SrCa5Se6 (No. 12) / HSE06 / high-frequency dielectric constant: 4.94 / index of refraction: 2.22 / optical birefringence: 0.000 / sub-bandgap reflectance: 0.144 / αe: 43.2 Å³ per formula unit
HP3-silicon disulfide, uniaxially strained by +0.75% along [110] / PBEsol / calculated Eg (direct): 3.031 eV
Ba2Al (C2/m) / r2SCAN / density: 3.46 g/cm3 / cohesive energy per atom: 2.70 eV atom⁻¹ / N(EF): 0.97 per eV per atom
Na2MnAuBr6 (No. 1) / r²SCAN+U+rVV10 shifted to the HSE06 gap / calculated absorption onset relative to the band gap: 0.07 eV / photon energy at which the direct absorption coefficient reaches 10 μm⁻¹: 0.70 eV / direct contribution to the absorption coefficient at 589 nm: 9.2 per μm / ideal solar cell efficiency η (thickness L = 0.5 μm, direct absorption): 19.1 %
W3MoS2Te6 (Pmm2), Sc substituting for W (site 3 of 3), 1 in 6 / r²SCAN+rVV10 / substitution energy: -1.01 eV
Hf2TiNiCu2Al3 (No. 38) / r2SCAN / reflectivity for light of wavelength 450 nm: 50 % / reflectivity for light of wavelength 550 nm: 53 % / reflectivity for light of wavelength 633 nm: 55 % / reflectivity for light of wavelength 650 nm: 55 %
CaAg2Al2 (No. 129) / r2SCAN / volume: 20.6 Å³/atom
CaCTeO5(010) slab (No. 61), O termination above Te, from the bulk band edges / r2SCAN / surface EA: 2.78 eV
DyRu4B4 (No. 142) / PBEsol / λ: 0.72 / relative contribution of the three lowest phonon branches to λ: 5 % / superconducting critical temperature Tc in the absence of 4f moments: 6.7 K / anisotropic superconducting Tc neglecting 4f magnetic moments: 8.3 K / McMillan superconducting critical temperature in the absence of 4f moments: 7.7 K / Allen-Dynes superconducting critical temperature in the absence of 4f moments: 8.0 K
Sr3LaMnCrO8 (No. 38) / r²SCAN+U / G: 87 GPa / Young's modulus of elasticity: 219 GPa
Hf2CSb (No. 194) / PBEsol / lowest optical phonon frequency at Γ (imaginary shown as negative): 59.12 cm^-1 / phonon-limited basal-plane resistivity at 300 K: 16.11 micro-ohm cm / c-axis ρe-ph at 300 K: 28.80 micro-ohm cm / total EPC strength λ: 0.462 / electron mean free path λ (300 K): 6.811 nm
Mn6RhPt (No. 123) / r2SCAN / ε2^inter(0.5 eV): 16 / ε2^inter(0.75 eV): 19 / ε2^inter(1 eV): 25 / ε2^inter(1.25 eV): 30 / ε2^inter(1.5 eV): 38 / ε2^inter(2 eV): 29